Calculated properties

With PET-OMAD-S (machine-learned potential), we obtain for Ta3Mg in P4/mmm (remark: without LO-TO splitting) a highest Γ-point phonon frequency of 275 cm^-1.
With GGA-PBEsol, we obtain for Al2BP2As in I-4m2 (-1% uniaxial strain along [100]) (remark: without LO-TO splitting) a highest Γ-point phonon frequency of 632 cm^-1.